First-principles data

Ba2Fe2OSe2F2 (space group I4/mmm) by HSE -> calculated direct band gap 3.05 eV
marcasite-type OsAs2 by HSE -> calculated direct band gap 1.61 eV
Si5TeO12 (space group C2) by HSE -> calculated direct band gap 5.96 eV
potassium dicyanamide (KC2N3) (space group Amm2) by r²SCAN -> calculated direct band gap 4.72 eV